First-principles data

| formula | space group | method | result |
|---|---|---|---|
| Sm3InS6 | Cmc21 | DFT (r2SCAN) | cell volume (40 atoms) 994.4 Å³ |
| HfMoS3 | P21/m | DFT (PBEsol) | cell volume 173.6 Å³; number of formula units Z 2; volume per atom 17.36 Å³ |